Calculated properties

hybrid DFT (HSE06) gives Mg2Fe7O12 in C2/c a calculated smallest direct band-gap energy E_g,dir of 1.46 eV.
optB88-vdW gives trigonal ZnBi2 in P-3m1, No. 164 (strained +1.8% in shear between [1-100] and [0001]) (remark: doubtful) an elastic strain energy of -0.357 meV/atom.